Calculated properties

Bi5Y4Ca (011) surface (#71), half a layer of Ca termination above Bi
functional: r²SCAN+rVV10
surface energy: 0.85 J/m²